Calculated properties

We ran r2SCAN+rVV10 on the (001) aluminum nitride surface in Fm-3m (18.2 Å slab) and found that its surface ionisation energy is 4.90 eV. As measured, AlN (P63mc) has a surface ionisation energy of 9.5 eV (air-exposed epitaxial film, unchanged after sputter and anneal, synchrotron ARUPS).